1. MgCuP₂O₇ (P1̄, #2): r²SCAN conventional cell volume 248.4 Å³, number of atoms in the cell 22, volume per atom 11.29 Å³
2. TiMnIrSn (F-43m): DFT-LDA unit cell volume 227.9 Å³, number of atoms in the cell 16